Simulation summary

Crystal & Symmetry & Method & Result \\
\hline
intermetallic MgNbPd2 & P4/mmm & r2SCAN & density of states at the Fermi level 0.45 per eV per atom \\
CsScMnCl6 (cesium scandium manganese chloride) & P312 & PET-OMat-S (machine-learned potential) & lowest q = 0 optical phonon frequency ν_opt (minus sign if imaginary) 42.82 cm-1 \\